Calculated properties

CuPdO3 (Cmmm)
functional: r2SCAN+U
convex hull distance ΔE_hull: 0.0 meV atom⁻¹
D_calc: 6.83 g/cc

C2HN3PbS (Pbca)
functional: r2SCAN+rVV10
convex hull distance ΔE_hull: 239 meV atom⁻¹
cohesive energy E_c: 4.80 eV atom⁻¹
D_calc: 4.21 g/cc
SOC-corrected formation energy: 0.022 eV atom⁻¹

Ag3CoCl2F6 (P-1)
functional: r2SCAN+U
convex hull distance ΔE_hull: 36 meV atom⁻¹
D_calc: 4.97 g/cc

AuSiAs (R3m)
functional: r²SCAN
convex hull distance ΔE_hull: 74 meV atom⁻¹
cohesive energy E_c: 3.76 eV atom⁻¹
D_calc: 7.33 g/cc
SOC-corrected formation energy: -0.090 eV atom⁻¹

Dy4O4(BO3)Cl (P21/c)
functional: r²SCAN
remark: 4f levels left out
convex hull distance ΔE_hull: 0.0 meV atom⁻¹
D_calc: 7.40 g/cc

LiTl3F4 (Pmn21)
functional: r²SCAN
convex hull distance ΔE_hull: 46 meV atom⁻¹
cohesive energy E_c: 3.58 eV atom⁻¹
D_calc: 7.47 g/cc
SOC-corrected formation energy: -2.094 eV atom⁻¹

LiNiPt2O6 (C2/m)
functional: r2SCAN+U
convex hull distance ΔE_hull: 69 meV atom⁻¹
D_calc: 7.95 g/cc
SOC-corrected formation energy: -1.028 eV atom⁻¹

TlBi2MnO6 (P1)
functional: r2SCAN+U
convex hull distance ΔE_hull: 78 meV atom⁻¹
D_calc: 9.01 g/cc
SOC-corrected formation energy: -1.256 eV atom⁻¹

RbLi3U4S12 (Im-3)
functional: r²SCAN
convex hull distance ΔE_hull: 78 meV atom⁻¹
cohesive energy E_c: 4.67 eV atom⁻¹
D_calc: 5.00 g/cc
SOC-corrected formation energy: -1.549 eV atom⁻¹

AgTiF6 (C2/m)
functional: r2SCAN+rVV10
convex hull distance ΔE_hull: 13 meV atom⁻¹
cohesive energy E_c: 4.45 eV atom⁻¹
D_calc: 4.09 g/cc

RbLuSe2 (P63/mmc)
functional: r2SCAN+rVV10
convex hull distance ΔE_hull: 0.0 meV atom⁻¹
cohesive energy E_c: 4.68 eV atom⁻¹
D_calc: 6.02 g/cc

NaCdSbS3 (C2/c)
functional: r²SCAN
convex hull distance ΔE_hull: 10 meV atom⁻¹
cohesive energy E_c: 3.06 eV atom⁻¹
D_calc: 4.15 g/cc
SOC-corrected formation energy: -0.793 eV atom⁻¹
lab value: NaCdSbS3 (monoclinic): density = 4.23 g/cm³ (X-ray density from unit cell)

PbGe4Se5 (C2/m)
functional: r²SCAN
convex hull distance ΔE_hull: 105 meV atom⁻¹
cohesive energy E_c: 3.32 eV atom⁻¹
D_calc: 6.23 g/cc
SOC-corrected formation energy: -0.203 eV atom⁻¹

NiSbO(PO4)2 (Pnma)
functional: r2SCAN+U
convex hull distance ΔE_hull: 109 meV atom⁻¹
D_calc: 3.83 g/cc
SOC-corrected formation energy: -1.877 eV atom⁻¹

Cs2Mn3S4 (Ibam)
functional: r2SCAN+rVV10
convex hull distance ΔE_hull: 0.0 meV atom⁻¹
cohesive energy E_c: 4.04 eV atom⁻¹
D_calc: 4.00 g/cc
lab value: density = 3.86 g/cm³ (orthorhombic, single crystal, X-ray)

Cu2CdGeTe2S2 (Fmm2)
functional: r²SCAN
convex hull distance ΔE_hull: 64 meV atom⁻¹
cohesive energy E_c: 3.22 eV atom⁻¹
D_calc: 5.47 g/cc
SOC-corrected formation energy: -0.318 eV atom⁻¹

Mg3Te2Se (Cc)
functional: r2SCAN+rVV10
convex hull distance ΔE_hull: 18 meV atom⁻¹
cohesive energy E_c: 3.35 eV atom⁻¹
D_calc: 3.67 g/cc
SOC-corrected formation energy: -1.152 eV atom⁻¹

NiTiF6 (Fm-3m)
functional: r2SCAN+U
convex hull distance ΔE_hull: 11 meV atom⁻¹
D_calc: 3.18 g/cc

NpPuO4 (R-3m)
functional: r2SCAN+U
convex hull distance ΔE_hull: 0.0 meV atom⁻¹
D_calc: 11.36 g/cc

C2H6GaI3Se (P21/c)
functional: r2SCAN+rVV10
convex hull distance ΔE_hull: 16 meV atom⁻¹
cohesive energy E_c: 3.34 eV atom⁻¹
D_calc: 3.52 g/cc
SOC-corrected formation energy: -0.295 eV atom⁻¹

chalcopyrite In0.5Al0.5As (I-42d)
functional: r2SCAN+rVV10
convex hull distance ΔE_hull: 0.0 meV atom⁻¹
cohesive energy E_c: 3.61 eV atom⁻¹
D_calc: 4.81 g/cc

TlHgRhF6 (P312)
functional: r²SCAN
convex hull distance ΔE_hull: 18 meV atom⁻¹
cohesive energy E_c: 3.26 eV atom⁻¹
D_calc: 6.24 g/cc
SOC-corrected formation energy: -1.757 eV atom⁻¹

Ce4WO10 (I4/m)
functional: r2SCAN+U
convex hull distance ΔE_hull: 116 meV atom⁻¹
D_calc: 7.86 g/cc

SrNi2V2O8 (R-3)
functional: r2SCAN+U
convex hull distance ΔE_hull: 27 meV atom⁻¹
D_calc: 4.66 g/cc